Simulation summary

| crystal | space group | system | method | remark | result |
|---|---|---|---|---|---|
| β-gallium(III) oxide | - | pair made of an O self-interstitial and an O self-interstitial | HSE06 | - | (0/2+) thermodynamic transition level above the valence band edge 1.33 eV; (0/2+) thermodynamic transition level below the conduction band edge 2.85 eV; (2-/0) thermodynamic transition level above the valence band edge 2.89 eV; (2-/0) thermodynamic transition level below the conduction band edge 1.29 eV |
| MgCdZn<sub>2</sub>Se<sub>4</sub> | I-42m, No. 121 | Cd-site In | DD-RSH-CAM | further charges may be stable | (0/1+) thermodynamic transition level above the valence band edge 3.06 eV; (0/1+) thermodynamic transition level below the conduction band edge 0.03 eV |